DFT results

Crystal  Space group  Case  Functional  Result
chalcopyrite BeSiAs2  I-42d  interstitial H  the study of a defect in HSE06 (with r²SCAN+rVV10's lattice and size correction)  donor level below the CBM (HSE06) 0.76 eV; HSE06 defect acceptor level above the VBM 0.89 eV; deepest defect level from the nearest band edge (HSE06) 0.76 eV; H⁺ interstitial formation energy at the valence band edge with respect to gas-phase H2 (HSE06 hybrid functional) 1.35 eV
ordered In0.5Al0.5N  Pna21  substitutional iron impurity at the indium site  the study of a defect in HSE06 (with r²SCAN's lattice and size correction)  donor level below the CBM (HSE06) 2.67 eV; HSE06 defect acceptor level above the VBM 2.72 eV; deepest defect level from the nearest band edge (HSE06) 0.11 eV